We ran r2SCAN with hybrid band edges on the a-Si₀.₈Ga₀.₂O₁.₉/GaN interface (remark: a learned potential made the glass) and found that its ΔEv (hole barrier) is 2.224 eV. When the crystalline MoNbC₂/a-ZrO₂ interface, interfacial oxygen 2 nm⁻² is calculated with r2SCAN with HSE06 band edges (remark: a learned potential made the glass; doubtful), the Schottky barrier height for holes is 4.041 eV.